Simulation summary

| formula | space group | functional | remark | total spin moment [μB/formula unit] |
|---|---|---|---|---|
| Bi1 Cu7 O12 | #204 | r2SCAN+U | - | 0.00 |
| Fe1 Pd3 | #225 | PBE | another spin order may be lower | 4.05 |